rhombohedral TlBiSe$_2$ (R$\bar{3}$m)
functional: PET-OMAD-S (machine-learned potential)
lowest optical phonon at the zone centre (negative if imaginary): 44.84 cm⁻¹
mean linear thermal expansion coefficient at 300 K: 20.35 10⁻⁶/K
mean Grüneisen parameter at 300 K: 1.656
heat capacity at constant pressure at 300 K: 101.20 J/(mol K)
entropy at 298.15 K: 205.56 J/(mol K)

tetragonal Ba$_2$Au$_2$Al$_6$Si$_3$ (I4mm)
functional: PBEsol, quasi-harmonic to first order, at constant pressure, with the electrons' part, if any
heat capacity at constant pressure at 300 K by PBEsol: 307 J/(mol K)

cubic Pd$_3$Ga$_7$ (Im$\bar{3}$m)
functional: PBEsol, quasi-harmonic to first order, at constant pressure, with the electrons' part, if any
heat capacity at constant pressure at 300 K by PBEsol: 246 J/(mol K)

MnSnO4 (P2/c)
functional: PET-OMat, quasi-harmonic to first order, at constant pressure (on a structure that the potential relaxed and DFT didn't)
heat capacity at constant pressure at 300 K by a learned potential: 112.8 J/(mol K)

rhombohedral Ga$_2$Se$_3$ (R$\bar{3}$c)
functional: PBEsol
lowest optical phonon at the zone centre (negative if imaginary): 52.94 cm⁻¹
mean linear thermal expansion coefficient at 300 K: 13.30 10⁻⁶/K
mean Grüneisen parameter at 300 K: 1.568
heat capacity at constant pressure at 300 K: 122.00 J/(mol K)
entropy at 298.15 K: 190.30 J/(mol K)
measured: Ga2Se3 (cubic, F-43m): standard entropy 179 J/(mol K); Ga2Se3 (monoclinic, Cc): linear thermal expansion coefficient 8.9 10⁻⁶/K; Ga2Se3 (phase not stated): heat capacity 27.786 cal/(mol K) (298 K)

w-BN (P6$_3$mc)
functional: PBE
entropy at 298.15 K: 6.952 J/(mol K)
measured: BN (phase not stated): standard entropy 14.81 J/(mol K) (298.15 K)

cubic YSc$_3$Sb$_4$ (Pm$\bar{3}$m)
functional: PET-OMAD-S (machine-learned potential)
mean linear thermal expansion coefficient at 300 K: 9.828 10⁻⁶/K
mean Grüneisen parameter at 300 K: 1.283
heat capacity at constant pressure at 300 K: 193.44 J/(mol K)
entropy at 298.15 K: 298.40 J/(mol K)

monoclinic KNaSn$_2$O$_3$ (Cm)
functional: PET-MAD, harmonic (on a structure that the potential relaxed and DFT didn't)
ratio of the lowest phonon gap's upper edge to its lower (1 if there is no gap) by a learned potential: 1.16
zero-point energy by a learned potential: 44.2 meV per atom
vibrational entropy at 298 K by a learned potential: 212.1 J/(mol K)
harmonic heat capacity at 298 K by a learned potential: 151.9 J/(mol K)